[rev-vdW-DF2] Ge2SbGaTe5 (P3m1): conventional cell volume = 255.5 Å³, number of formula units Z = 1
[optB88-vdW] NaFeO2 (Pna21): unit-cell volume = 216.0 Å³, number of formula units Z = 4
[GGA-PBE] KZn₄SbAs₂ (R3̄m, rhombohedral): unit-cell volume (hexagonal axes, Z = 3) = 581.0 Å³
[revPBE] eskolaite (Cr₂O₃): cell volume (hexagonal axes) = 298.2 Å³, number of atoms in the cell = 30
[HSE06 hybrid DFT] RbKTl₂Br₄ (P2/m, monoclinic): unit cell volume = 314.1 Å³, number of formula units Z = 1
[r2SCAN meta-GGA] Rh₃InPbSe₂ (R3̄m, rhombohedral): unit cell volume (hexagonal axes) = 407.2 Å³, number of formula units Z = 3, volume per atom = 19.39 Å³
[r2SCAN+U] NiNbO₃ (P1̄, triclinic): unit cell volume (Z = 2) = 109.3 Å³
[r2SCAN+D4] Nb2Sb3S4 (Pm): cell volume V = 1248 Å³, number of atoms in the cell = 54
[GGA-PBE] elpasolite Rb₂NaCoF₆: volume of the conventional unit cell = 630.4 Å³, number of formula units Z = 4
[mBEEF] NbW₃ (P4/mmm, tetragonal): cell volume V (4 atoms) = 63.33 Å³
[MACE-MPA-0 (machine-learned potential)] Ni₈GeSi₇ (Cm, monoclinic): volume of the conventional unit cell = 392.9 Å³, number of formula units Z = 2, volume per atom = 12.28 Å³
[r2SCAN+rVV10] Li2TeO3 (P-1): cell volume V (12 atoms) = 157.7 Å³, volume per atom = 13.14 Å³
[r2SCAN+rVV10] NbOCl₂ (C2/m, monoclinic): unit cell volume (16 atoms) = 318.4 Å³
[r2SCAN meta-GGA] ThTl₃ (Pm3̄m, cubic): unit cell volume = 110.9 Å³, number of atoms in the cell = 4, volume per atom = 27.72 Å³
[r2SCAN meta-GGA] ScSeF (P4/nmm): unit cell volume (6 atoms) = 91.46 Å³
[r2SCAN meta-GGA] La₃RuC₃ (Cmcm, orthorhombic): volume of the unit cell (28 atoms) = 541.5 Å³
[GGA-PBEsol] Ge₃P₂As (C2/m, monoclinic): cell volume V = 487.5 Å³, number of formula units Z = 4
[PET-OMat-S (machine-learned potential)] HfScRu (Pmmm, orthorhombic): unit cell volume (12 atoms) = 226.9 Å³, volume per atom = 18.91 Å³
[GGA-PBEsol] LaInSe2 (R3m): volume of the unit cell (hexagonal axes, Z = 3) = 366.5 Å³
[r2SCAN meta-GGA] 4H-Ag (P6₃/mmc, hexagonal): volume of the conventional unit cell (4 atoms) = 69.38 Å³, volume per atom = 17.35 Å³
[GGA-PBEsol] Ti₃In₂Al (P4/mmm, tetragonal): cell volume = 105.2 Å³, number of atoms in the cell = 6
[r2SCAN meta-GGA] HfAg₃ (P4/nmm, tetragonal): cell volume (Z = 2) = 148.2 Å³, volume per atom = 18.53 Å³
[BEEF-vdW] W₂IrNi (Pmm2, orthorhombic): unit cell volume (Z = 1) = 57.92 Å³
[r2SCAN meta-GGA] FeNiRhCu (F4̄3m, cubic): volume of the unit cell = 194.2 Å³, number of formula units Z = 4